hexagonal intermetallic CoCu (space group P6$_3$/mmc); DFT-PBEsol (remark: another spin order may be lower); total spin moment: 1.57 μB per formula unit
KMnS2 (space group C2/c); DFT-r2SCAN; total spin moment: 0.00 μB per formula unit
tetragonal intermetallic Hf$_3$TaFe$_4$ (space group P4/mmm); DFT-PBEsol (remark: other calculations of this phase find no net moment); total spin moment: 0.99 μB per formula unit
monoclinic calcium palladium scandium oxide (Ca$_2$PdScO$_6$) (space group P2$_1$/c); DFT-r2SCAN; total spin moment: 1.0 μB per formula unit
orthorhombic potassium copper chromium fluoride (KCuCrF$_6$) (space group Pnma); r²SCAN+U; total spin moment: 0.00 μB per formula unit
trigonal YBa$_{26}$O$_{26}$N (space group P-3m1); r²SCAN0; total spin moment: 0.00 μB per formula unit
Ruddlesden-Popper Ba2ZrO4 (space group I4/mmm); DFT-r2SCAN; total spin moment: 0.00 μB per formula unit
tetragonal lanthanum iridium platinum silicide (LaIrPtSi$_2$) (space group I-4m2); r²SCAN+rVV10; total spin moment: 0.00 μB per formula unit